First-principles data

PBEsol+DMFT run on NbWAl in Imma finished: Sommerfeld constant = 4.785 mJ/(mol K²)
PBEsol+DMFT run on Ti3TaC3 in Cmcm finished: Sommerfeld constant = 6.944 mJ/(mol K²)
PBEsol+DMFT run on ZrNbSe4 in P2/m finished: Sommerfeld constant = 7.050 mJ/(mol K²)
PBEsol+DMFT run on TiNbSi4(0 0 1) surface in C2/m, 14.3 Å film finished: Sommerfeld constant = 9.432 mJ/(mol K²)
PBEsol+DMFT run on Ti5S4 in I4/m finished: Sommerfeld constant = 20.781 mJ/(mol K²)
PBEsol+DMFT run on Nb2WReTe8 in Pmm2 finished: Sommerfeld constant = 19.87 mJ/(mol K²)
PBEsol+DMFT run on W2Ti in Cmcm, on the lattice of W2Mo finished: Sommerfeld constant = 6.456 mJ/(mol K²)
PBEsol+DMFT run on SrNi2Ge2 in I4/mmm, (101) surface, 3.8 Å film finished: Sommerfeld constant = 4.740 mJ/(mol K²)
PBEsol+DMFT run on RuIrCo in P3m1 finished: Sommerfeld constant = 19.374 mJ/(mol K²)
PBEsol+DMFT run on MnFeGe2 in P4/mmm finished: Sommerfeld constant = 16.784 mJ/(mol K²)
PBEsol+DMFT run on Ni3Co in P63/mmc, -1.2% biaxial strain in the (0001) plane finished: Sommerfeld constant = 87.68 mJ/(mol K²)
PBEsol+DMFT run on Ni4Al in I4/m finished: Sommerfeld constant = 17.180 mJ/(mol K²)
PBEsol+DMFT run on Ca2Ru2N3 in C2/m finished: Sommerfeld constant = 11.648 mJ/(mol K²)
PBEsol+DMFT run on Ta3Cr(1 1 0) surface in P4/mmm, 4.5 Å film finished: Sommerfeld constant = 18.932 mJ/(mol K²)
PBEsol+DMFT run on L12 Ni3Al, +2% uniaxial strain along [001] finished: Sommerfeld constant = 21.424 mJ/(mol K²) [experimental value: unstrained Ni3Al (Cu3Au type, Pm-3m): Sommerfeld coefficient = 10.74 ×10⁻⁴ k_B/K per atom (zero field, fit with spin-fluctuation term, low-temperature heat capacity)]
PBEsol+DMFT run on Zr2MoB6(10-10) surface in P6/mmm, 4.6 Å film finished: Sommerfeld constant = 12.159 mJ/(mol K²)
PBEsol+DMFT run on NiAlSn in I4mm finished: Sommerfeld constant = 4.050 mJ/(mol K²)
PBEsol+DMFT run on Ni3P, (001) film, about 10 Å thick, with Pt for the outermost Ni finished: Sommerfeld constant = 5.012 mJ/(mol K²)
PBEsol+DMFT run on CoNiP in P4/nmm, +3% biaxial strain in the (100) plane finished: Sommerfeld constant = 1.551 mJ/(mol K²)
PBEsol+DMFT run on WTiO4 in I41md, (110) surface, 4.7 Å film finished: Sommerfeld constant = 9.420 mJ/(mol K²)
PBEsol+DMFT run on 3R-NbSe2, -0.5% biaxial strain in the (0001) plane finished: Sommerfeld constant = 7.809 mJ/(mol K²) [experimental value: unstrained NbSe2 (P63/mmc): Sommerfeld coefficient = 20.49 mJ/(mol K²)]
PBEsol+DMFT run on Co3NiCu2 in P-6m2 finished: Sommerfeld constant = 58.008 mJ/(mol K²)
PBEsol+DMFT run on RuIr3Co, (001) film, about 10 Å thick (on the ordered crystal's own axes) finished: Sommerfeld constant = 23.500 mJ/(mol K²)
PBEsol+DMFT run on ScNi2Si2 in I4/mmm finished: Sommerfeld constant = 8.865 mJ/(mol K²)